Computed values

compound & space group & case & theory & remark & result \\
\hline
I2Li5S3Sb & #58 & - & r²SCAN & - & Bader partial charge averaged over Li sites 0.89 e; Bader partial charge averaged over Sb sites 1.19 e; Bader partial charge averaged over S sites -1.31 e; Bader partial charge averaged over I sites -0.87 e \\
N3ScY2 & #164 & - & strained cells' levels (r²SCAN, without spin-orbit coupling) & - & hole deformation potential Ξ_h 3.3 eV \\
monoclinic YTaO4(001) grown on cubic Cs2TeCl6(100) & - & - & r²SCAN+rVV10 with HSE06 band edges & - & valence band offset E_v(film) − E_v(substrate) -1.24 eV; conduction band offset E_c(film) − E_c(substrate) 1.20 eV \\
B2CdO5Sr & #15 & evaluated at temperature T = 600 K & r²SCAN & - & lattice contribution to the thermal conductivity 1.3 W/(m K); κ_lat without phonon-isotope scattering 1.3 W/(m K); κ_ph with boundary scattering for 100 nm grains 1.2 W/(m K); lattice thermal diffusivity 0.45 mm²/s; volumetric specific heat at constant volume 2.97 MJ/(m³ K); specific-heat-weighted anharmonic phonon linewidth in percent of frequency 6.6 \\
Hf2Mg3N6Zr & #12 & - & r²SCAN + spin-orbit coupling & - & intrinsic thermopower at 900 K with a scattering rate proportional to the density of states -737 uV/K \\
N2O5Zr4 & #108 & valence-band holes & r²SCAN + spin-orbit coupling & - & maximum PF/τ at 300 K 15 ×10¹⁰ W/(m K² s); maximum PF/τ at 600 K 25 ×10¹⁰ W/(m K² s); maximum PF/τ at 900 K 26 ×10¹⁰ W/(m K² s) \\
CoFeO5Y & #14 & - & r²SCAN+U shifted to the HSE06 gap & - & calculated E_onset − E_g 0.21 eV; lowest photon energy with direct absorption coefficient α_dir ≥ 10 μm⁻¹ 2.77 eV; direct absorption coefficient at 589 nm 0.71 per μm; theoretical maximum power conversion efficiency of a 0.5 μm thick solar cell from direct absorption 18.7 % \\
C2N2TaZr3 & #166 & biaxial ε_∥ = -1.5%, (0001) plane & r²SCAN & without LO-TO splitting & highest optical phonon frequency at Γ 660 cm⁻¹ \\